{"formula": "InF4", "sg": "C2/m", "xc": "r2SCAN+rVV10", "remark": "without LO-TO splitting", "top zone-centre optical mode [cm^-1]": 991}
{"formula": "tetragonal Zr2CoAu3", "sg": "P4mm, tetragonal", "xc": "MACE-MPA-0 (machine-learned potential)", "B_0 [GPa]": 159}
{"formula": "MgMnTi2O6", "sg": "R3", "case": "(10-14) surface", "xc": "r2SCAN+U", "surface formation energy [J/m²]": 1.09}
{"formula": "orthorhombic LaIr2B2", "sg": "Fddd, orthorhombic", "xc": "r2SCAN meta-GGA", "shear modulus [GPa]": 60, "Young modulus [GPa]": 163}
{"formula": "hexagonal CaAu2", "sg": "P6_3/mmc, hexagonal", "xc": "r2SCAN meta-GGA", "width of the hyperbolic frequency range [eV]": 0.00, "mean interband ε″ (800–2500 nm)": 10}
{"formula": "hexagonal Hf6CoSi2", "sg": "P-62m, hexagonal", "xc": "r2SCAN meta-GGA", "interband contribution to ε_2 at 3 eV": 15, "interband contribution to ε_2 at 5 eV": 8.8}
{"formula": "orthorhombic ZrMn5Ga7", "sg": "Imm2, orthorhombic", "xc": "r2SCAN meta-GGA", "number of 4d electrons per zirconium atom in filled states": 3.1, "Zr 4d-band center vs. E_F (occupied states) [eV]": -2.26, "number of 3d electrons per manganese atom in filled states": 5.8, "Mn 3d-band center vs. E_F (occupied states) [eV]": -2.50, "number of 4s electrons per gallium atom in filled states": 1.2, "Ga 4s-band center vs. E_F (occupied states) [eV]": -6.77}
{"formula": "calcium-ferrite-type CaGa2O4", "case": "evaluated at temperature T = 300 K", "xc": "r2SCAN meta-GGA", "50% quantile of the κ_L-weighted phonon frequency distribution for a 100 nm grain size [cm^-1]": 116, "90% quantile of the κ_L-weighted phonon frequency distribution for a 100 nm grain size [cm^-1]": 266}